r2SCAN+rVV10 predicts that the rubidium lanthanum yttrium telluride Rb₃La₂YTe₆ (space group C2/m, no. 12) has a calculated smallest direct gap of 2.24 eV and a calculated Eg (with SOC) of 1.58 eV.

r2SCAN+rVV10 gives C₁₂H₁₀CdN₂O₈ (space group P2/c, no. 13) a closest H–O contact distance of 0.99 Å, a closest H–C contact distance of 1.08 Å, a closest C–O contact distance of 1.26 Å, a closest N–O contact distance of 1.30 Å, a closest N–C contact distance of 1.36 Å and a shortest C–C distance of 1.37 Å.

GW (G0W0 from r2SCAN) gives cubic zinc sulfide a calculated smallest direct gap of 3.74 eV, a renormalisation factor Z at the valence-band maximum of 0.78, a Z factor at the conduction band edge of 0.81, a calculated Eg (with SOC) of 3.72 eV and a calculated minimum vertical band gap in the presence of SOC of 3.72 eV. Experiment gives it a band gap of 3.8 eV (zincblende, direct) and a band gap of 3.6 eV (β, 0 K).

r2SCAN predicts that a (100) slab of zirconium nitride Zr₃N (space group Cmme, no. 67) (Zr₃N-terminated, with Zr₃N beneath) has a WF of 3.5 eV.

r2SCAN gives the Co-Ni-Zn compound CoNi₄Zn₃ (space group P4/mmm, no. 123) a N(EF) of 0.47 per eV per atom.

PET-OMat-S (machine-learned potential) predicts that the Ca-Au-Ga compound CaAuGa₆ (space group P4/mmm, no. 123) (at 5 GPa) (remark: doubtful: it relaxed to a cell whose proportions differ from the given one's by over 8%) has a volume per atom of 19 Å^3/atom.

r2SCAN+rVV10 gives Ba2Sb2Te (space group I4/mmm) a free-carrier plasma energy without interband screening of 4.75 eV, a lowest of the three principal unscreened plasma energies of 0.25 eV, an energy of the lowest plasmon mode of 10.78 eV, a solar-weighted absorptance of an optically thick sample of 47 % and a spectral width of the hyperbolic regime of 1.74 eV.

r2SCAN gives Mo₃InMgLiO₁₂ (space group P1̄, no. 2) an average volume of lithium atoms by Bader partitioning of 3.3 Å^3, an average volume of magnesium atoms by Bader partitioning of 4.7 Å^3, an average volume of indium atoms by Bader partitioning of 11.5 Å^3, an average volume of molybdenum atoms by Bader partitioning of 11.0 Å^3 and an average volume of oxygen atoms by Bader partitioning of 17.3 Å^3.

r2SCAN gives BaSb₂Xe₅F₂₂ (space group Fmmm, no. 69) an energy above the ground-state hull of 0.0 meV/atom, a cohesive energy per atom of 2.65 eV/atom, a calculated density of 4.17 g cm⁻³ and a formation energy E_f calculated with spin–orbit coupling (SOC) of -1.771 eV/atom.

r2SCAN predicts that the Sr-Pd-Au-Zn compound Sr₂PdAu₃Zn₄ (space group P4̄m2, no. 115) has an elastic constant C11 of 103 GPa, an elastic constant C12 of 49.6 GPa, an elastic constant C13 of 73.5 GPa, an elastic constant C33 of 90.6 GPa, an elastic constant C44 of 19.7 GPa and an elastic constant C66 of 4.7 GPa.

r2SCAN+rVV10 predicts that Ba3AsP (space group Cmmm) has a closest Ba–P contact distance of 3.14 Å and a closest Ba–As contact distance of 3.23 Å.

r2SCAN predicts that Ta5Sb (space group Cmmm) has a DOS at the Fermi level (SOC included) of 0.73 per eV per atom.

HISS+SOC predicts that perovskite AlSc₃N has a near-Fermi-level density of states (DOS, window half-width ≈ 0.4 eV) of 0.368 states/eV per atom.

r2SCAN+rVV10 gives amorphous Si58Sr35Ba7 oxide (remark: a learned potential made the glass) a k_min(300 K) in the Cahill-Pohl model of 0.79 W/(m K), a Cahill–Pohl κ_min in the high-temperature limit of 0.86 W/(m K), a longitudinal acoustic (LA) sound velocity vLA of 4.57 km/s and a shear wave velocity of 2.49 km/s.

r2SCAN+U predicts that NaMnPO4 (space group Cmcm) has an energy above the ground-state hull of 12 meV/atom and a calculated density of 3.60 g cm⁻³. Experimentally, NaMnPO4 (natrophilite, Pnma) has a density of 3.41 g/cm³ (single crystal).

r2SCAN predicts that the rhodium platinum boride RhPt₃B (space group Immm, no. 71) has a closest Pt–B contact distance of 2.04 Å and a closest Rh–B contact distance of 2.12 Å.

HSEsol predicts that KGe₃As₃ (space group Pnma, no. 62) has a calculated band gap of 1.4 eV.

r2SCAN predicts that the Ta-Rh-Pt compound TaRh₂Pt₆ (space group P4₂/mnm, no. 136) has a free-carrier plasma energy without interband screening of 4.96 eV, a lowest of the three principal unscreened plasma energies of 4.82 eV, a negative of the ratio of the real to the imaginary part of the permittivity at 633 nm of 0.32, a solar-weighted absorptance of an optically thick sample of 30 %, a visible light transmission (VLT) through a 10 nm film of 16 % and a spectral width of the hyperbolic regime of 0.00 eV.

r2SCAN gives CoNiSi (space group Pnma) a bulk modulus B of 210 GPa.

r2SCAN predicts that Li8SiO6 (space group P63cm) has a CBM effective mass of 0.66 m_e.

r2SCAN with HSE06 band edges gives Tb substituting for Cd (TbCd) in stannite copper cadmium tin selenide (space group I4̄2m, no. 121) (remark: 4f levels left out) a (0/1+) charge transition level above the VBM of 0.60 eV and a (0/1+) charge transition level below the CBM of 0.00 eV.

r2SCAN+rVV10 gives YOF(0001) covered by Ir(111) (remark: this method failed a lab check: a work of adhesion's change between two substrates) a reversible work per unit area to separate the interface into two free surfaces of 0.550 J/m², a min(W_sep, 2γ_metal) of 0.550 J/m² and a contact angle of 144 °.

r2SCAN+rVV10 predicts that the sodium technetium bromide Na₃TcBr₇ (space group Cm, no. 8) has an energy above the ground-state hull of 57 meV/atom, a cohesive energy per atom of 3.04 eV/atom and a calculated density of 3.86 g cm⁻³.

MN12-SX gives C₂HgN₂ (space group I4̄2d, no. 122) (at 4 GPa) a calculated lowest direct bandgap of 6.150 eV.

r2SCAN predicts that the scandium iron phosphide ScFe₂P₂ (space group I4/mmm, no. 139) (remark: metallic, and in good metals electrons carry most of the heat) has a K/μ of 1.51, a longitudinal elastic wave velocity (vl) of 7.92 km/s, a transverse speed of sound of 4.69 km/s, a mean sound velocity vm of 5.20 km/s, a θD of 665 K and a theoretical minimum κL of 1.8 W/(m K).

r2SCAN+U+rVV10 shifted to the HSE06 gap gives the hafnium vanadium bromide HfVBr₆ (space group P3̄1m, no. 162) a direct optical absorption onset E_onset at 1 μm⁻¹ of 2.91 eV, a calculated excess of the optical onset over the energy gap of 0.07 eV, a direct optical absorption onset E_onset at 10 μm⁻¹ of 3.07 eV, a direct absorption coefficient at 589 nm of 0.00 per μm and a theoretical maximum power conversion efficiency of a 0.5 μm thick solar cell from direct absorption of 5.4 %.

r2SCAN predicts that the vanadium iridium silicide V₂IrSi₂ (space group P4/mbm, no. 127) has a volume scaling exponent of the magnetic moment of 2.73 and an inverse volume compressibility of 177 GPa.

r2SCAN+rVV10 predicts that C16H19OP (space group Pc) has an elastic constant C44 of 6.0 GPa, an elastic constant C55 of 9.0 GPa, an elastic constant C66 of 7.3 GPa, an elastic constant C15 of 1.8 GPa, an elastic constant C25 of 0.3 GPa and an elastic constant C35 of -2.9 GPa.

r2SCAN+U gives the manganese chromium tin oxide MnCr₂SnO₆ (space group R3, no. 146) (at 600 K) a κL along a of 7.0 W/(m K), a κL along b of 7.0 W/(m K) and a c-axis phonon thermal conductivity kph of 6.9 W/(m K).

r2SCAN+rVV10 gives the manganese cobalt antimonide Mn₃CoSb₅ (space group C222₁, no. 20) a calculated band gap of 0.0 eV.

r2SCAN shifted to the HSE06 gap gives HfGe2O6 (space group C2/c) a n(0) of 1.75, an ε_inf of 3.05, an index of refraction at 589 nm of 1.77, a zero-frequency electronic birefringence Δn(0) of 0.055, an optical anisotropy Δn (589 nm) of 0.059 and an Abbe coefficient of 52.

r2SCAN predicts that Pd3PtSb2 (space group Cmc21) has a formation enthalpy of -0.4 eV/atom.